First-principles data

Within HSE06 hybrid DFT, a neutral O vacancy (6-fold site) in Mg6TiO8 in Fm-3m (30-atom cell) is found to have a calculated largest gap near EF of 2.458 eV and a calculated occupied-unoccupied gap of 1.985 eV.

Within HSE06 with spin-orbit coupling where it matters, at 300 K, orthorhombic MgSc2O4 in #64 is found to have a hole density-of-states effective mass (HSE06) of 3.80 m₀.

KSrRhF6 in P312 was studied in r2SCAN+SOC (remark: doubtful), where its average electron effective mass equals 4.53 m₀.

tetragonal Sn2CuIn in #123 was studied in r2SCAN meta-GGA, where its lowest q = 0 optical phonon frequency ν_opt (minus sign if imaginary) equals -64.12 cm⁻¹.

Within r2SCAN+rVV10, trigonal Y3Ag3Bi4 in #156 (spin-paired calculation) is found to have an average volume per atom of 28.0 Å3/atom.

Within r2SCAN+U, trigonal PbCoOsO6 in #149 is found to have a principal component of the electric field gradient at the oxygen site of -5.07 ×10²¹ V/m², an EFG asymmetry parameter η at the O site of 0.50, a magnitude of e²qQ/h at the O site of 3.14 MHz and a highest nuclear quadrupole resonance frequency of oxygen of 0.902 MHz.

Positive charge carriers (holes) in monoclinic BaAgBiTe3 in #11 was studied in HSE06 with spin–orbit coupling, where its S at carrier concentration 1e+18 cm⁻³ and T = 600 K equals 145 μV/K, its S at carrier concentration 1e+19 cm⁻³ and T = 600 K equals 413 μV/K and its S at carrier concentration 1e+20 cm⁻³ and T = 600 K equals 224 μV/K.

Within r2SCAN meta-GGA, tetragonal La2Au4InAl3 in #115 is found to have a 5d-projected local density of states at the Fermi level per eV per lanthanum atom of 1.09, a 4f-projected local density of states at the Fermi level per eV per lanthanum atom of 0.10, a 5d-projected local density of states at the Fermi level per eV per gold atom of 0.12, a 5s-projected local density of states at the Fermi level per eV per indium atom of 0.027, a 5p-projected local density of states at the Fermi level per eV per indium atom of 0.38 and a 3p-projected local density of states at the Fermi level per eV per aluminum atom of 0.54.

Ba(Zr) in NASICON-type BaZr4(PO4)6 (6c site (0, 0, 0.15)) was studied in r2SCAN with HSE06 band edges (remark: further charges may be stable), where its transition level ε(-/2-) measured from the VBM equals 2.34 eV and its transition level ε(-/2-) measured down from the CBM equals 4.09 eV.

Within SG4, orthorhombic ordered HgSe0.75S0.25 in #38 (P = 4 GPa) is found to have a lowest q = 0 optical phonon frequency ν_opt (minus sign if imaginary) of -28.24 cm⁻¹.

Within r2SCAN+rVV10, the (10-1) surface of Rb3SmP2S8 in P21 (ending in Rb over S) is found to have a surface relaxation Δz of the outer Rb atoms (relative to the slab center, outward positive) of -0.12 Å.

Within r2SCAN+SOC, tetragonal Rh2Pd2SbAs in #99 is found to have a D(E) averaged from about 0.2 eV below to about 0.2 eV above EF of 0.150 states/eV per atom.

Within DFT (PBEsol), trigonal Cr4Mn2CAs in #164 is found to have an average volume per atom of 11.0 Å3/atom.

An ultrathin sheet of monoclinic Hf3S2Se2Te2 in #5 (2-layer slab) was studied in mBEEF, where its surface ionization energy equals 5.77 eV.

LaIn2Ge2 in P-3m1 was studied in HSE06 hybrid DFT (remark: without LO-TO splitting), where its maximum zone-center phonon frequency (no LO-TO splitting) equals 181 cm⁻¹.

Within r2SCAN meta-GGA, the (010) surface of CaGe2O5 in P-1 (ending in O over CaGeO) is found to have a calculated forbidden gap width at the crystal surface of 1.94 eV.